{"formula": "Hf3Ba4O10", "sg": "I4/mmm", "case": "vanadium at the hafnium position, site 4e at 0 0 0.14", "xc": "HSE06 hybrid DFT", "(+1/0) level relative to the valence band maximum [eV]": 1.59, "(+1/0) level's depth below the conduction band minimum [eV]": 3.60, "(0/-1) level relative to the valence band maximum [eV]": 2.80, "(0/-1) level's depth below the conduction band minimum [eV]": 2.39, "(-1/-2) level relative to the valence band maximum [eV]": 4.05, "(-1/-2) level's depth below the conduction band minimum [eV]": 1.13}
{"formula": "Ba2TeSe2", "sg": "I4/mmm", "case": "bromine at the selenium position (Br_{Se})", "xc": "HSE06 hybrid DFT", "remark": "further charges may be stable", "(+1/-1) level relative to the valence band maximum [eV]": 1.31, "(+1/-1) level's depth below the conduction band minimum [eV]": 0.66}
{"formula": "AlZnAsS", "sg": "R3m", "case": "lithium at the zinc position (Li_{Zn})", "xc": "r²SCAN with HSE06 band edges", "remark": "further charges may be stable", "(0/-1) level relative to the valence band maximum [eV]": 0.35, "(0/-1) level's depth below the conduction band minimum [eV]": 1.92}
{"formula": "Rb2AgNbS4", "sg": "Fddd", "case": "S vacancy", "xc": "r²SCAN+rVV10 with HSE06 band edges", "remark": "further charges may be stable", "(+1/0) level relative to the valence band maximum [eV]": 1.06, "(+1/0) level's depth below the conduction band minimum [eV]": 2.07}